Computed values

Within r2SCAN+U, MnSiO3 (space group I41/a) is found to have an electron density-of-states effective mass of 0.29 m0, a 300 K effective density of conduction-band states NC of 4e+18 per cm³, an energy difference from the first conduction band to the next with the same spin of 0.69 eV, an energy offset to the CBM of the other spin channel of 0.04 eV, a hole eff. mass of 41 m0 and a m*_DOS,h of 8.5 m0.
TlScSiS4 (space group P2_1/m, monoclinic) was studied in r2SCAN meta-GGA, where its electron density-of-states effective mass equals 3.1 m0, its 300 K effective density of conduction-band states NC equals 1.3e+20 per cm³, its energy offset of the second conduction band from the first equals 0.12 eV, its hole eff. mass equals 1.4 m0, its m*_DOS,h equals 3.9 m0 and its valence band effective density of states Nv at 300 K equals 1.9e+20 per cm³.
Within r2SCAN+U, Sr16V12O39 (space group P1, triclinic) is found to have an electron density-of-states effective mass of 0.99 m0, a 300 K effective density of conduction-band states NC of 2.5e+19 per cm³, an energy difference from the first conduction band to the next with the same spin of 0.36 eV, an energy offset to the CBM of the other spin channel of 0.32 eV, a hole eff. mass of 2.3 m0 and a m*_DOS,h of 5.1 m0.
C10H10Cl2N2 (space group P-1, triclinic) was studied in r2SCAN+rVV10, where its electron density-of-states effective mass equals 8.9 m0, its 300 K effective density of conduction-band states NC equals 6.7e+20 per cm³, its energy offset of the second conduction band from the first equals 0.02 eV, its hole eff. mass equals 9.0 m0, its m*_DOS,h equals 11 m0 and its valence band effective density of states Nv at 300 K equals 9.1e+20 per cm³.